Computed values

AgIn2SbTe2 [Cmc2_1, No. 36], vanadium incorporated on the indium sublattice, in the growth that favours it most
functional: r²SCAN+rVV10 with HSE06 band edges
remark: further charges may be stable
formation energy with Fermi level at valence band top (charge 0): 0.97 eV
formation energy with Fermi level at valence band top (charge -1): 1.48 eV
formation energy with Fermi level at valence band top (charge -2): 2.58 eV

Sc6Ge2SbTe3 [C2/m, No. 12]
functional: DFT (r2SCAN)
bulk modulus: 70 GPa

SrNi4Sn6 [I-42m, No. 121]
functional: DFT (r2SCAN)
resistivity times mean free path along worst axis: 19.6 ×10⁻¹⁶ Ω m²

Y3Mg2Ga [P-3m1, No. 164]
functional: DFT (r2SCAN)
shear modulus: 33.6 GPa
Young's modulus: 82.9 GPa
Poisson ratio: 0.23
density: 4.16 g/cm³
hydrostatic bulk modulus: 51.9 GPa
universal anisotropy index: 1.6